Ga3SiCN3 (Pm); r²SCAN; phonon entropy S_ph(50 K): 3.2 J/(mol K); phonon entropy S_ph(100 K): 20.8 J/(mol K); phonon entropy S_ph(200 K): 66.4 J/(mol K); phonon entropy S_ph(298 K): 112.0 J/(mol K); phonon entropy S_ph(600 K): 220.8 J/(mol K); phonon entropy S_ph(1000 K): 315.2 J/(mol K)
Al2CO (I-42d); r²SCAN; phonon entropy S_ph(50 K): 0.8 J/(mol K); phonon entropy S_ph(100 K): 6.4 J/(mol K); phonon entropy S_ph(200 K): 27.2 J/(mol K); phonon entropy S_ph(298 K): 49.6 J/(mol K); phonon entropy S_ph(600 K): 104.4 J/(mol K); phonon entropy S_ph(1000 K): 151.2 J/(mol K)
ordered TiGe₀.₅Si₁.₅ (C222₁, no. 20); r²SCAN; phonon entropy S_ph(50 K): 2.1 J/(mol K); phonon entropy S_ph(100 K): 13.8 J/(mol K); phonon entropy S_ph(200 K): 44.1 J/(mol K); phonon entropy S_ph(298 K): 68.7 J/(mol K); phonon entropy S_ph(600 K): 117.3 J/(mol K); phonon entropy S_ph(1000 K): 154.8 J/(mol K)
intermetallic MnCo₆Al₅ (Cmmm, no. 65); r²SCAN; phonon entropy S_ph(50 K): 6 J/(mol K); phonon entropy S_ph(100 K): 48 J/(mol K); phonon entropy S_ph(200 K): 163 J/(mol K); phonon entropy S_ph(298 K): 259 J/(mol K); phonon entropy S_ph(600 K): 452 J/(mol K); phonon entropy S_ph(1000 K): 602 J/(mol K)
P2 S8 Ti1 (P-4n2, no. 118); r²SCAN+rVV10; phonon entropy S_ph(50 K): 31 J/(mol K); phonon entropy S_ph(100 K): 88 J/(mol K); phonon entropy S_ph(200 K): 199 J/(mol K); phonon entropy S_ph(298 K): 284 J/(mol K); phonon entropy S_ph(600 K): 458 J/(mol K); phonon entropy S_ph(1000 K): 594 J/(mol K)
thallium scandium selenide (TlScSe₂) (R-3m, no. 166); r²SCAN+rVV10; phonon entropy S_ph(50 K): 32.0 J/(mol K); phonon entropy S_ph(100 K): 74.0 J/(mol K); phonon entropy S_ph(200 K): 132.8 J/(mol K); phonon entropy S_ph(298 K): 170.4 J/(mol K); phonon entropy S_ph(600 K): 238.8 J/(mol K); phonon entropy S_ph(1000 K): 289.2 J/(mol K)
Ag4MnGe2S7 (Cc); r²SCAN; phonon entropy S_ph(50 K): 99 J/(mol K); phonon entropy S_ph(100 K): 213 J/(mol K); phonon entropy S_ph(200 K): 388 J/(mol K); phonon entropy S_ph(298 K): 511 J/(mol K); phonon entropy S_ph(600 K): 743 J/(mol K); phonon entropy S_ph(1000 K): 920 J/(mol K)
SrAg2SiSe3S (P1); r²SCAN+rVV10; phonon entropy S_ph(50 K): 61.6 J/(mol K); phonon entropy S_ph(100 K): 139.2 J/(mol K); phonon entropy S_ph(200 K): 248.0 J/(mol K); phonon entropy S_ph(298 K): 320.0 J/(mol K); phonon entropy S_ph(600 K): 454.4 J/(mol K); phonon entropy S_ph(1000 K): 555.2 J/(mol K)